First-principles data

| compound | space group | case | theory | longest distance from Ge to its first shell of neighbours [Å] | strain normal to the (001) plane [%] |
|---|---|---|---|---|---|
| monoclinic GeSi$_{2}$N$_{4}$ | Pm | -1.5% equibiaxial strain in (001) | PBEsol | 1.827 | 1.175 |